Simulation summary

According to r²SCAN+U, VY2SbO7 (Imma, #74) has a volume of the unit cell of 535.5 Å³ and a number of formula units Z of 4.